r2SCAN meta-GGA gives Cu₂AuSn in P4/mmm, tetragonal (remark: doubtful) a mean Fermi velocity of 11.24 10⁵ m/s.
HSE06+SOC gives holes in GaAlP2S8 in P222 a Seebeck coefficient at 300 K (doping 1e+18 per cm³) of 578 μV/K, a Seebeck coefficient at 300 K (doping 1e+19 per cm³) of 381 μV/K, a Seebeck coefficient at 300 K (doping 1e+20 per cm³) of 197 μV/K and a Seebeck coefficient at 300 K (doping 1e+21 per cm³) of 69 μV/K.
r2SCAN with HSE06 band edges gives Sn substituting for Bi in rhombohedral silver bismuth selenide in R3̄m, rhombohedral (in the growth that favours it most) (remark: further charges may be stable) a formation energy with Fermi level in mid gap of 0.39 eV.
r2SCAN meta-GGA gives AgNb₃S₆ in P6₃/mcm, hexagonal a reflectance (450 nm) of 41 %, a reflectance (550 nm) of 34 %, a reflectance (633 nm) of 28 % and a reflectance (650 nm) of 28 %.
r2SCAN+U and HSE06 gives Ca₃Mo₂O₇ in Cc, monoclinic (remark: signs depend on the cell's orientation) a piezoelectric strain coefficient (d11) of -0.1 pC/N, a piezoelectric strain coefficient (d12) of -0.2 pC/N, a piezoelectric strain coefficient (d13) of 0.4 pC/N, a piezoelectric strain coefficient (d15) of 1.2 pC/N, a piezoelectric strain coefficient (d24) of -1.3 pC/N and a piezoelectric strain coefficient (d26) of -0.7 pC/N.
r2SCAN meta-GGA predicts that Mn2Zn5Ga in Pbam has a lattice constant a of 5.402 Å, a lattice constant b of 10.80 Å, a lattice constant c of 3.790 Å, a density of 7.607 g/cm³ and a mean distance to the nearest neighbour of 2.647 Å.
r2SCAN+rVV10 gives amorphous hafnium zirconium yttrium oxynitride (Zr/(Hf+Zr+Y) = 0.35, Y/(Hf+Zr+Y) = 0.21, N/(N+O) = 0.08) (remark: a learned potential made the glass; this method failed its lab check; its conductivities tend to be low) a Allen-Feldman thermal conductivity (600 K) of 1.03 W/(m K).
r2SCAN+SOC gives Fe₇Al₂ in P3̄m1, trigonal (+3.6% biaxial strain in the (0001) plane) a density of states within about 0.2 eV of the Fermi level of 0.530 states/eV per atom, a largest spin moment on one atom of 2.695 μB and a largest orbital moment on one atom, in size of 0.061 μB.
r2SCAN+rVV10 predicts that Te2S3Cl in P-1 has a formation energy of -0.14 eV per atom.
r2SCAN meta-GGA gives Ta₄Co₇Ag in R3̄m, rhombohedral (-3% uniaxial strain along [1-100]) a density of states within about 0.4 eV of the Fermi level of 1.025 states/eV per atom, a spin polarisation near the Fermi level of -1.24 %, a largest spin moment on one atom of 1.669 μB, an energy relative to the unstrained cell of 8.533 meV/atom and a uniaxial stress, positive in tension of -7.171 GPa.
r2SCAN+SOC gives Ca₃InAs₂N in Immm, orthorhombic (remark: The undoped crystal's own electrons and holes change the coefficient by 10 μV/K or more up to 10¹⁹ per cm³ at 300 K, up to 10²⁰ at 600 K and up to 10²⁰ at 900 K, and the second set's often at heavier doping and lower temperature too. Those values, of which some even have their sign reversed, hang on the gap, and on giving electrons and holes the same relaxation time. r2SCAN usually makes a gap too narrow. HSE06 gives these bands a gap of 0.02 eV) a undoped conductivity over relaxation time (300 K) of 0.86 ×10¹⁸ per Ω m s, a undoped conductivity over relaxation time (600 K) of 2.5 ×10¹⁸ per Ω m s and a undoped conductivity over relaxation time (900 K) of 5.0 ×10¹⁸ per Ω m s.
r2SCAN meta-GGA predicts that Zr5O2N in C2/c has a mean Bader basin volume (Zr) of 17.4 Å³, a mean Bader basin volume (O) of 10.5 Å³ and a mean Bader basin volume (N) of 12.3 Å³.
r2SCAN+D3(BJ)-ATM gives β-TaNO (-1% biaxial strain in the (001) plane) a mean electronic relative permittivity of 7.919 and a long-wavelength refractive index (mean over directions) of 2.814.
r2SCAN meta-GGA gives Cu₂GaBS₄ in I4̄, tetragonal a r2SCAN gap without the coupling of 2.20 eV.
r2SCAN+rVV10 predicts that C₆H₁₆CoN₁₀O₈ in P1̄, triclinic has an energy above hull of 172 meV/atom, a cohesive energy of 4.40 eV/atom and a density of 2.03 g/cm³.
r2SCAN meta-GGA gives BaCu₃NbO₅ in P222₁, orthorhombic a volume of 14.7 Å³ per atom.